Calculations on InSn (space group R-3m) with r2SCAN yield a unit cell volume (hexagonal axes, 6 atoms) of 161.3 Å³.
Calculations on Pd2ZrGa (space group Fm-3m) with PET-OMATPES (a learned potential that was trained on r²SCAN), at its own relaxed structure and not DFT's yield a unit cell volume of 264.2 Å³ and a number of formula units Z of 4.
Calculations on InP (space group P6_3/mmc) with r2SCAN yield a unit cell volume of 84.25 Å³, a number of formula units Z of 2 and a volume per atom of 21.06 Å³.
Calculations on rhombohedral Sb2Se3 with PBE+D3(BJ) yield a unit cell volume (hexagonal axes) of 393.3 Å³ and a number of atoms in the cell of 15.
Calculations on ordered Mg0.25Cd0.75Te (space group I-42m) with r²SCAN+rVV10 yield a unit cell volume of 548.5 Å³, a number of atoms in the cell of 16 and a volume per atom of 34.28 Å³.
Calculations on LaAuN (space group P4/nmm) with HISS yield a unit cell volume of 109.8 Å³, a number of formula units Z of 2 and a volume per atom of 18.30 Å³.
Calculations on BiRhHf15Ti7O48 (space group Cmm2) with r²SCANh yield a unit cell volume of 1699 Å³, a number of formula units Z of 2 and a volume per atom of 11.80 Å³.
Calculations on MgCdS2 (space group P4/mmm) with SevenNet-l3i5 (machine-learned potential) yield a unit cell volume of 78.53 Å³, a number of formula units Z of 1 and a volume per atom of 19.63 Å³.